At the DFT (r2SCAN) level, cubic MgCo2Ge (Fm-3m) shows a volume of the unit cell of 194.9 Å³ and a number of atoms in the cell of 16.

At the MS-B86bl level, orthorhombic CoNiAgAl (Pmm2) shows a volume of the conventional unit cell of 52.88 Å³ and a number of formula units Z of 1.

At the CHGNet 0.3.0 (machine-learned potential) level, CuCr2Se4 (Fd-3m) shows a unit-cell volume (Z = 8) of 1131 Å³ and a volume per atom of 20.20 Å³.

According to DFT (PBEsol), monoclinic CaSc2TiP4 (P2/m) has a cell volume V (8 atoms) of 146.4 Å³ and a volume per atom of 18.31 Å³.

At the DFT (r2SCAN) level, Ca2Ni4AgAs3 (P-4m2) shows a unit cell volume of 164.0 Å³, a number of atoms in the cell of 10 and a volume per atom of 16.40 Å³.

According to DFT (r2SCAN), tetragonal NbV2Fe3 (P4/mmm) has a conventional cell volume of 79.80 Å³ and a number of formula units Z of 1.

At the DFT-LDA level, orthorhombic CdZnSiO4 (Imma) shows a unit-cell volume of 297.6 Å³ and a number of atoms in the cell of 28.

At the r2SCAN+rVV10 level, Ti6Pb2O (P-3m1) shows a unit cell volume of 147.2 Å³ and a number of formula units Z of 1.

At the DFT (PBEsol) level, Na4IrO4 (C2/m) shows a unit cell volume (Z = 2) of 256.2 Å³.

At the DFT (PBEsol) level, orthorhombic In4AlN3Sb2 (Imm2) shows a conventional cell volume (Z = 2) of 410.1 Å³.

At the rigid-ion Morse (force field) level, cubic MgO (Fm-3m) shows a cell volume (Z = 4) of 76.24 Å³.

At the hybrid DFT (HSE06) level, rhombohedral Au3AgZn4 (R-3m) shows a conventional cell volume (hexagonal axes) of 381.8 Å³ and a number of atoms in the cell of 24.

According to PET-OMat-S (machine-learned potential), monoclinic Y2CoFeCSi2 (Cm) has a volume of the conventional unit cell (14 atoms) of 214.6 Å³.

According to DFT (r2SCAN), Nb (Im-3m) has a unit-cell volume (2 atoms) of 36.02 Å³.

According to DFT (PBEsol), Ta2TcRhAs2 (P21/m) has a unit cell volume (12 atoms) of 181.9 Å³ and a volume per atom of 15.16 Å³.

At the DFT (PBEsol) level, tetragonal CuAl2AsS2 (I-4m2) shows a unit cell volume of 235.3 Å³ and a number of atoms in the cell of 12.

According to r2SCAN+rVV10, rhombohedral Sn3Se2Br2 (R-3m) has a unit cell volume (hexagonal axes) of 624.5 Å³ and a number of formula units Z of 3.

At the SevenNet-l3i5 (machine-learned potential) level, InO (I4/mmm) shows a conventional cell volume (8 atoms) of 153.9 Å³.

At the DFT (r2SCAN) level, trigonal Ni6Cu3Ga2Si (P-3m1) shows a cell volume V of 133.6 Å³ and a number of formula units Z of 1.

According to DFT (PBE), hexagonal LaNiZn (P-62m) has a volume of the unit cell of 181.3 Å³ and a number of formula units Z of 3.

At the DFT (r2SCAN) level, orthorhombic ThAuAl2 (Cmcm) shows a unit cell volume (Z = 4) of 342.2 Å³.

According to hybrid DFT (HSE06), BaGeTeO6 (P-6c2) has a cell volume (Z = 2) of 262.6 Å³ and a volume per atom of 14.59 Å³.

According to DFT (r2SCAN), pyrochlore Sc2Si2O7 (Fd-3m) has a cell volume (88 atoms) of 800.8 Å³.

At the r2SCAN+U level, tetragonal Rb2NiF4 (I4/mmm) shows a unit cell volume (Z = 2) of 229.0 Å³ and a volume per atom of 16.36 Å³.